Q: What does r²SCAN give for cubic Co1 Mn1 (Pm-3m)?
A: The magnetic moment per formula unit is 4.06 μB.

Task: estimate the r²SCAN result for orthorhombic Ag1 Ca2 Co1 N2 (Pmmm).
Answer: net moment per formula unit 0.00 μB

Task: estimate the r²SCAN result for monoclinic H1 Ni1 O5 P1 Rb2 (Cc) (remark: the magnetic order is undecided).
Answer: total magnetic moment 2.0 μB per formula unit

Task: estimate the GGA-PBEsol result for tetragonal Pt3 Si1 Sr1 (P4mm).
Answer: magnetic moment per formula unit 0.00 μB

Q: What does r2SCAN+rVV10 give for TiCuZn2 (P4/mmm)?
A: The net magnetic moment is 0.00 μB/formula unit.

Task: estimate the r2SCAN+SOC result for FeIr6Cu (P4/mmm) (remark: another spin order may be lower).
Answer: magnetic moment 4.48 μB per formula unit

Task: estimate the r2SCAN+rVV10 result for trigonal Hg2 K1 Mo2 Nb1 Se3 Te3 (P31m).
Answer: magnetic moment per formula unit 0.00 μB

Task: estimate the r2SCAN+rVV10 result for tetragonal Li₂TiSiO₅ (lithium titanosilicate) (P4/nmm).
Answer: net magnetic moment 0.00 μB per formula unit

Q: What does r²SCAN give for orthorhombic B2 Be3 Si1 (Pnma)?
A: The magnetic moment is 0.00 μB per formula unit.

Q: What does HISS give for monoclinic Bi2 Gd1 La1 Y2 (C2/m) (remark: another spin order may be lower)?
A: The magnetic moment per formula unit is 9.29 μB.

Task: estimate the r2SCAN+D4 result for orthorhombic SiTe (silicon monotelluride) (Cmc2₁).
Answer: net moment per formula unit 0.00 μB

Q: What does GGA-PBEsol give for tetragonal Cr1 Ga2 Ni1 Rh4 (P4/mmm)?
A: The magnetic moment is 3.48 μB/formula unit.

Task: estimate the r2SCAN+rVV10 result for Ta2NbBi (I4/mmm).
Answer: magnetic moment 0.00 μB per formula unit

Task: estimate the r²SCAN result for CaMnFeThO6 (P21).
Answer: magnetic moment 0.00 μB per formula unit

Task: estimate the r²SCAN result for Cu2ScO4 (C2/c).
Answer: magnetic moment per formula unit 0.00 μB

Q: What does r²SCAN give for rhombohedral Al8 Fe4 Ni1 (R-3m)?
A: The net moment is 0.00 μB per formula unit.

Q: What does r²SCAN give for tetragonal Cu3 Ni4 (I4/mmm) (remark: other calculations of this phase find no net moment)?
A: The magnetic moment is 2.49 μB per formula unit.

Q: What does r²SCAN give for orthorhombic As1 Ga1 Pd2 (Pmn2₁)?
A: The total spin moment is 0.00 μB per formula unit.

Task: estimate the r2SCAN+rVV10 result for monoclinic Ag2 Cs2 Cu2 Ta1 Te8 V1 (P2).
Answer: net moment per formula unit 0.00 μB

Q: What does GGA-PBE give for orthorhombic B4 Ni5 Ta6 (Immm)?
A: The magnetic moment is 0.53 μB per formula unit.

Task: estimate the GGA-PBE result for L21 Ni₂MnSn.
Answer: magnetic moment 4.05 μB/formula unit

Task: estimate the HSE result for triclinic O32 S8 Te7 Ti1 (P1).
Answer: magnetic moment 0.00 μB per formula unit

Task: estimate the r²SCAN result for orthorhombic B3 Fe1 Nb1 (Cmcm).
Answer: total magnetic moment 0.00 μB per formula unit

Q: What does r²SCAN give for tetragonal P1 Pd1 Yb1 (I4₁md)?
A: The net magnetic moment is 0.00 μB per formula unit.